Calculated properties

Task: estimate the r2SCAN+SOC result for GaAl2BN4 (space group Pm).
Answer: volume of the conventional unit cell 75.47 Å³, number of atoms in the cell 8 and volume per atom 9.434 Å³

Q: What does PBEsol give for rock-salt CoO (space group Fm-3m)?
A: The volume of the conventional unit cell (8 atoms) is 70.00 Å³ and the volume per atom is 8.750 Å³.

Q: What does LDA give for Ru2CuAl (space group Pmmm)?
A: The volume of the conventional unit cell is 50.30 Å³ and the number of formula units Z is 1.

Task: estimate the HSE06 result for ZrIr (space group Pm-3m).
Answer: volume of the conventional unit cell 35.34 Å³ and number of formula units Z 1

Task: estimate the PBEsol+D3(BJ) result for Ag2CdGeS4 (space group I-42m).
Answer: volume of the conventional unit cell (Z = 2) 351.9 Å³

Q: What does GFN1-xTB (tight binding) give for SiGe (space group R-3m)?
A: The volume of the conventional unit cell (hexagonal axes) is 278.0 Å³ and the number of atoms in the cell is 12.

Task: estimate the vdW-DF2 result for RhPt2Cd (space group C2/m).
Answer: volume of the conventional unit cell (8 atoms) 141.8 Å³

Q: What does PBE give for Ga2AlP2As (space group P3m1)?
A: The volume of the conventional unit cell (Z = 1) is 132.2 Å³.

Q: What does HSE06 give for RbCr3O8 (space group C2/m)?
A: The volume of the conventional unit cell (24 atoms) is 388.6 Å³ and the volume per atom is 16.19 Å³.

Q: What does r2SCAN give for Zr4NiP (space group I422)?
A: The volume of the conventional unit cell is 221.3 Å³ and the number of atoms in the cell is 12.

Q: What does PBEsol give for FePd2Au (space group R-3m)?
A: The volume of the conventional unit cell (hexagonal axes) is 174.9 Å³ and the number of formula units Z is 3.

Task: estimate the r2SCAN result for BaCaSr2Cd4 (space group Pm).
Answer: volume of the conventional unit cell 306.6 Å³ and number of formula units Z 1